First-principles data

We ran MACE-MPA-0 (machine-learned potential) on θ-Al2Cu (I4/mcm) and found that its cell volume V is 179.0 Å³, its number of atoms in the cell is 12 and its volume per atom is 14.92 Å³. When Ta3Cr8Ga (P3m1) is calculated with r2SCAN, the unit cell volume (12 atoms) is 160.4 Å³. When tetragonal ordered GeS$_{0.5}$Te$_{0.5}$ (I$\bar{4}$2d) is calculated with CHGNet 0.3.0 (machine-learned potential), the cell volume V (16 atoms) is 420.8 Å³ and the volume per atom is 26.30 Å³. We ran r2SCAN+rVV10 on KCdI2Br (P21/m) and found that its cell volume V is 367.4 Å³ and its number of formula units Z is 2.